* FeCuNi3 (Imm2): PET-OMat-S (machine-learned potential) conventional cell volume (Z = 2) 111.2 Å³